Calculated properties

| Formula | Space group | Theory | Result |
|---|---|---|---|
| K2Mn2C12O12·2H2O | P21/c | r2SCAN+rVV10 | ⟨V$_{Bader}$⟩(K) 19.9 Å³; ⟨V$_{Bader}$⟩(Mn) 9.9 Å³; ⟨V$_{Bader}$⟩(H) 2.3 Å³; ⟨V$_{Bader}$⟩(C) 6.7 Å³; ⟨V$_{Bader}$⟩(O) 15.7 Å³ |
| K$_{3}$Mn$_{2}$Br$_{5}$Cl$_{2}$ | I4/mmm | r2SCAN+U+rVV10 | ⟨V$_{Bader}$⟩(K) 23.3 Å³; ⟨V$_{Bader}$⟩(Mn) 11.6 Å³; ⟨V$_{Bader}$⟩(Br) 36.0 Å³; ⟨V$_{Bader}$⟩(Cl) 39.2 Å³ |
| In$_{2}$Se | I4$_{1}$/amd | r2SCAN+rVV10 | ⟨V$_{Bader}$⟩(In) 23.3 Å³; ⟨V$_{Bader}$⟩(Se) 27.4 Å³ |
| VPt4 | I4/m | r2SCAN | ⟨V$_{Bader}$⟩(V) 9.1 Å³; ⟨V$_{Bader}$⟩(Pt) 16.3 Å³ |
| La$_{2}$Fe$_{2}$Ga$_{2}$C | C2/m | r2SCAN | ⟨V$_{Bader}$⟩(La) 22.5 Å³; ⟨V$_{Bader}$⟩(Fe) 15.4 Å³; ⟨V$_{Bader}$⟩(Ga) 22.5 Å³; ⟨V$_{Bader}$⟩(C) 14.4 Å³ |
| Li$_{4}$RaB$_{2}$N$_{4}$ | C2/c | r2SCAN | ⟨V$_{Bader}$⟩(Li) 3.1 Å³; ⟨V$_{Bader}$⟩(Ra) 28.3 Å³; ⟨V$_{Bader}$⟩(B) 3.1 Å³; ⟨V$_{Bader}$⟩(N) 20.9 Å³ |
| Sm8CrTe13Cl | Cmc21 | r2SCAN+rVV10 | ⟨V$_{Bader}$⟩(Sm) 19.5 Å³; ⟨V$_{Bader}$⟩(Cr) 12.3 Å³; ⟨V$_{Bader}$⟩(Te) 37.3 Å³; ⟨V$_{Bader}$⟩(Cl) 23.6 Å³ |
| C$_{7}$H$_{7}$BrN$_{2}$O | P-1 | r2SCAN+rVV10 | ⟨V$_{Bader}$⟩(C) 9.1 Å³; ⟨V$_{Bader}$⟩(H) 5.2 Å³; ⟨V$_{Bader}$⟩(O) 20.2 Å³; ⟨V$_{Bader}$⟩(N) 12.4 Å³; ⟨V$_{Bader}$⟩(Br) 39.7 Å³ |
| LiLaPdGe$_{2}$ | I-4m2 | r2SCAN | ⟨V$_{Bader}$⟩(Li) 3.4 Å³; ⟨V$_{Bader}$⟩(La) 22.6 Å³; ⟨V$_{Bader}$⟩(Pd) 22.7 Å³; ⟨V$_{Bader}$⟩(Ge) 24.1 Å³ |
| Zr$_{2}$FeNiSb$_{2}$ | R3m | r2SCAN | ⟨V$_{Bader}$⟩(Zr) 14.9 Å³; ⟨V$_{Bader}$⟩(Fe) 15.5 Å³; ⟨V$_{Bader}$⟩(Ni) 16.0 Å³; ⟨V$_{Bader}$⟩(Sb) 25.9 Å³ |
| Cu3PSe2S2 | Pmn21 | r2SCAN | ⟨V$_{Bader}$⟩(Cu) 14.1 Å³; ⟨V$_{Bader}$⟩(P) 14.0 Å³; ⟨V$_{Bader}$⟩(Se) 24.8 Å³; ⟨V$_{Bader}$⟩(S) 21.9 Å³ |
| Rb$_{2}$YTe$_{3}$O$_{12}$ | R-3m | r2SCAN | ⟨V$_{Bader}$⟩(Rb) 29.5 Å³; ⟨V$_{Bader}$⟩(Y) 12.2 Å³; ⟨V$_{Bader}$⟩(Te) 8.4 Å³; ⟨V$_{Bader}$⟩(O) 15.8 Å³ |
| PdPtCuZn | F-43m | r2SCAN | ⟨V$_{Bader}$⟩(Pd) 15.4 Å³; ⟨V$_{Bader}$⟩(Pt) 18.3 Å³; ⟨V$_{Bader}$⟩(Cu) 10.5 Å³; ⟨V$_{Bader}$⟩(Zn) 10.2 Å³ |
| K$_{2}$TeI$_{2}$Cl$_{4}$ | I4/m | r2SCAN+rVV10 | ⟨V$_{Bader}$⟩(K) 22.9 Å³; ⟨V$_{Bader}$⟩(Te) 18.8 Å³; ⟨V$_{Bader}$⟩(I) 49.5 Å³; ⟨V$_{Bader}$⟩(Cl) 33.2 Å³ |
| ScCoGe$_{3}$ | Cmmm | r2SCAN | ⟨V$_{Bader}$⟩(Sc) 11.9 Å³; ⟨V$_{Bader}$⟩(Co) 14.3 Å³; ⟨V$_{Bader}$⟩(Ge) 19.2 Å³ |
| Th$_{2}$PuS$_{3}$ | C2/m | r2SCAN | ⟨V$_{Bader}$⟩(Th) 22.9 Å³; ⟨V$_{Bader}$⟩(Pu) 21.0 Å³; ⟨V$_{Bader}$⟩(S) 23.9 Å³ |
| LaGa$_{2}$Al$_{4}$ | Cmmm | r2SCAN | ⟨V$_{Bader}$⟩(La) 23.1 Å³; ⟨V$_{Bader}$⟩(Ga) 25.2 Å³; ⟨V$_{Bader}$⟩(Al) 15.2 Å³ |
| MgVRhIr | F-43m | r2SCAN | ⟨V$_{Bader}$⟩(Mg) 4.7 Å³; ⟨V$_{Bader}$⟩(V) 9.5 Å³; ⟨V$_{Bader}$⟩(Rh) 19.0 Å³; ⟨V$_{Bader}$⟩(Ir) 22.9 Å³ |
| Pd2CuZn3 | P-3m1 | r2SCAN | ⟨V$_{Bader}$⟩(Pd) 16.9 Å³; ⟨V$_{Bader}$⟩(Cu) 12.7 Å³; ⟨V$_{Bader}$⟩(Zn) 11.5 Å³ |
| Ta$_{6}$Ga$_{5}$ | P6$_{3}$/mmc | r2SCAN | ⟨V$_{Bader}$⟩(Ta) 16.5 Å³; ⟨V$_{Bader}$⟩(Ga) 17.4 Å³ |
| CsK$_{3}$Tl$_{2}$Cl$_{6}$ | C2/m | r2SCAN+rVV10 | ⟨V$_{Bader}$⟩(Cs) 37.4 Å³; ⟨V$_{Bader}$⟩(K) 21.5 Å³; ⟨V$_{Bader}$⟩(Tl) 33.5 Å³; ⟨V$_{Bader}$⟩(Cl) 37.0 Å³ |
| Sc$_{3}$Ag$_{2}$Al | Cmmm | r2SCAN | ⟨V$_{Bader}$⟩(Sc) 12.3 Å³; ⟨V$_{Bader}$⟩(Ag) 27.8 Å³; ⟨V$_{Bader}$⟩(Al) 26.5 Å³ |
| HfNiRhAu | Pmmm | r2SCAN | ⟨V$_{Bader}$⟩(Hf) 12.1 Å³; ⟨V$_{Bader}$⟩(Ni) 12.5 Å³; ⟨V$_{Bader}$⟩(Rh) 16.8 Å³; ⟨V$_{Bader}$⟩(Au) 18.9 Å³ |
| LiLa$_{4}$CuO$_{8}$ | Cmmm | r2SCAN | ⟨V$_{Bader}$⟩(Li) 2.6 Å³; ⟨V$_{Bader}$⟩(La) 17.6 Å³; ⟨V$_{Bader}$⟩(Cu) 7.5 Å³; ⟨V$_{Bader}$⟩(O) 12.8 Å³ |